Simulation summary

Crystal  Space group  Theory  Result
Al2AsSb  P-4m2  DFT-PBE  unit cell volume 106.8 Å³; number of atoms in the cell 4
Ag5In4Sn  Cm, #8  DFT (r2SCAN)  volume of the unit cell (20 atoms) 431.8 Å³